Simulation summary

r²SCAN gives triclinic copper(II) hexafluorotitanate (P-1) an energy above the convex hull of 0.0 meV atom⁻¹, a cohesion energy of 4.71 eV per atom and a D_calc of 3.70 g/cc.
r²SCAN predicts that monoclinic TiPN3 (C2/c) has an energy above the convex hull of 76 meV atom⁻¹, a cohesion energy of 5.51 eV per atom and a D_calc of 4.08 g/cc.
r2SCAN+rVV10 predicts that trigonal BiSb2Se3 (P-3m1) has a formation energy per atom of -0.29 eV per atom.
HSE predicts that trigonal Cs3Er2Br3Cl6 (P-3m1) (remark: 4f levels left out) has a calculated minimum direct band gap of 5.81 eV and a calculated E_g (with SOC) of 5.55 eV.
rVV10 gives a two-dimensional (2D) nanosheet of monoclinic SnGeSe4 (C2/c) (1 ML) (remark: doubtful: the gap is so narrow that the bands may be inverted) a hole effective mass (harmonic mean over directions) of 0.337 mₑ.
r2SCAN + SOC predicts that mobile electrons in triclinic C20H12FeN8Pt (P-1) (remark: The undoped crystal's own electrons and holes change the coefficient by 10 μV/K or more up to 10¹⁸ per cm³ at 900 K, and the second set's often at heavier doping and lower temperature too. Those values hang on the gap, and on giving electrons and holes the same relaxation time. r2SCAN usually makes a gap too narrow; The electrons are so heavy that they may hop rather than move in bands, which the calculation assumes) has a Seebeck coefficient S at T = 900 K and doping concentration 1e+18 cm⁻³ of -675 μV K⁻¹, a Seebeck coefficient S at T = 900 K and doping concentration 1e+19 cm⁻³ of -546 μV K⁻¹, a Seebeck coefficient S at T = 900 K and doping concentration 1e+20 cm⁻³ of -348 μV K⁻¹ and a Seebeck coefficient S at T = 900 K and doping concentration 1e+21 cm⁻³ of -136 μV K⁻¹.
r2SCAN shifted to the HSE06 gap predicts that trigonal CaMg2AsP (P3m1) has a refractive index perpendicular to the c axis at 589 nm of 3.03 and an index of refraction along c at a wavelength of 589 nm of 3.13.
r²SCAN predicts that monoclinic bismuth metaphosphate (P21/c) (600 K) has a lattice contribution to the thermal conductivity of 1.0 W m-1 K-1, a lattice contribution to thermal conductivity in the isotopically pure limit of 1.0 W m-1 K-1, a lattice thermal conductivity κ_L for 100 nm grains of 0.99 W m-1 K-1, a phononic thermal diffusivity of 0.39 mm²/s and a heat capacity at constant volume (C_v) of 2.67 MJ/(m³ K).
r²SCAN gives Na2Pd(NO2)4 (Pna21) a shear modulus of elasticity of 12.1 GPa, a tensile modulus of 31.5 GPa, a lateral contraction ratio ν of 0.30, a D_calc of 2.85 g/cc, a bulk modulus of 25.5 GPa and a universal anisotropy factor A_U of 0.55.
r²SCAN predicts that CaMg2MoN4 (Pmn21) has a size of the Mg NMR quadrupolar coupling C_Q of 3.12 MHz, a highest Mg NQR frequency of 0.919 MHz, a V_zz(Mo) of 5.20 ×10²¹ V/m², an asymmetry parameter of the electric field gradient at Mo of 0.96, a size of the Mo NMR quadrupolar coupling C_Q of 2.77 MHz and a highest Mo NQR frequency of 0.737 MHz.
r²SCAN predicts that tetragonal tantalum disilicide (I4/mmm) has a r.m.s. velocity on the Fermi surface of 8.70 10⁵ m/s, a plasma energy along the a direction of 6.24 eV, a plasma frequency along the b axis of 6.24 eV and an unscreened plasma frequency along c of 5.10 eV.
r²SCAN gives rock-salt HoSe (Fm-3m) a phonon contribution to the Helmholtz free energy (T = 50 K) of 22 meV atom⁻¹, a phonon contribution to the Helmholtz free energy (T = 100 K) of 16 meV atom⁻¹, a phonon contribution to the Helmholtz free energy (T = 200 K) of -11 meV atom⁻¹, a phonon contribution to the Helmholtz free energy (T = 298 K) of -48 meV atom⁻¹, a phonon contribution to the Helmholtz free energy (T = 600 K) of -208 meV atom⁻¹ and a phonon contribution to the Helmholtz free energy (T = 1000 K) of -480 meV atom⁻¹.
r2SCAN+U+rVV10 predicts that monoclinic RbBaFe2Cl8 (C2/m) has an avg. Bader vol. (Rb) of 28.5 Å^3, an avg. Bader vol. (Ba) of 28.3 Å^3, an avg. Bader vol. (Fe) of 12.1 Å^3 and an avg. Bader vol. (Cl) of 33.0 Å^3.
r²SCAN gives Y2Zn5Ga (Cmcm) a minimum Zn–Ga interatomic distance of 2.45 Å, a first-neighbor distance r(Zn–Zn) of 2.50 Å and a minimum Y–Zn interatomic distance of 3.04 Å.
r²SCAN predicts that orthorhombic NbPt6Cu5 (Cmmm) has an optical reflectivity R at 450 nm of 60 %, an optical reflectivity R at 550 nm of 62 %, an optical reflectivity R at 633 nm of 61 % and an optical reflectivity R at 650 nm of 61 %.
PET-MAD-S 1.6 (machine-learned potential) predicts that rhombohedral Sn3Si4 (R-3m) has a formation energy per atom of 0.16 eV per atom.